Formula, Space group, Theory, Efficiency η of a metalens zone (λ = 633 nm) [%]
PbHg₃Ti₄O₁₂, Im-3, "Meep, on r2SCAN+rVV10 with the gap of HSE06", 74